HSE06 predicts that monoclinic calcium gallium oxide Ca₃Ga₂O₆ (P2₁/c) has a cell volume V of 307.8 Å³ and a number of formula units Z of 2. PBEsol predicts that trigonal Hg2 Mg2 S1 Se3 (P3m1) has a cell volume V of 213.4 Å³ and a number of formula units Z of 1.